| formula | symmetry | theory | E_form [eV/atom] |
|---|---|---|---|
| Pt4Pd6LiNi | I4/mmm, #139 | r²SCAN+rVV10 | -0.09 |